DFT results

When Ca<sub>3</sub>Cu<sub>4</sub>Ga<sub>4</sub> [I-43m, cubic] is calculated with DFT (r2SCAN), the electronic density of states at the Fermi level N(E<sub>F</sub>) is 0.48 per eV per atom.
When Co<sub>5</sub>Zn [P-62m, hexagonal] is calculated with DFT (r2SCAN), the electronic density of states at the Fermi level N(E<sub>F</sub>) is 0.61 per eV per atom.